Computed values

HgZnSe2 in P3m1; Stillinger-Weber (force field); cell volume V 101.1 Å³; number of formula units Z 1; volume per atom 25.27 Å³
AuCuSn2 in Pmma; RPBE; cell volume V 178.8 Å³; number of atoms in the cell 8; volume per atom 22.34 Å³